Calculated properties

| Crystal | Space group | Functional | Frequency of the strongest IR mode [cm⁻¹] | Maximum IR mode intensity [km/mol] | Total IR intensity [km/mol] | Maximum polar LO phonon wavenumber [cm⁻¹] | expt. |
|---|---|---|---|---|---|---|---|
| Na2PtF6 (sodium hexafluoroplatinate) | #150 | r2SCAN meta-GGA | 560 | 644 | 1380 | 618 | - |
| C10H10CuN6O6 | P-1 | r2SCAN+rVV10 and HSE06 | 1510 | 1886 | 6911 | 3246 | - |
| beta-cadmium diphosphide | #96 | r2SCAN meta-GGA | 180 | 79.5 | 311 | 468 | - |
| Sr2Cu2TeSF2 | #99 | r2SCAN meta-GGA | 233 | 538 | 2037 | 377 | - |
| YInSe3 | #160 | r2SCAN+rVV10 and r2SCAN | 176 | 625 | 1126 | 266 | - |
| MgMnS2 | R3m | r2SCAN and HSE06 | 346 | 472 | 1303 | 405 | - |
| Ca2ZnBiSb | #36 | r2SCAN+rVV10 and r2SCAN | 163 | 304 | 1340 | 245 | - |
| KF (potassium fluoride) | #225 | r2SCAN meta-GGA | 193 | 293 | 293 | 324 | zone-centre LO phonon 324 cm⁻¹ |
| AgMn2InTe4 | #121 | r2SCAN+rVV10 and PBEsol+U | 195 | 375 | 904 | 207 | - |
| antifluorite Li2Se | Fm-3m | r2SCAN meta-GGA | 283 | 909 | 909 | 389 | - |
| Mg2CdSe3 | Cc | r2SCAN+rVV10 and r2SCAN | 282 | 355 | 1434 | 327 | - |
| LuBi3O6 | R-3 | r2SCAN meta-GGA | 261 | 2649 | 9695 | 621 | - |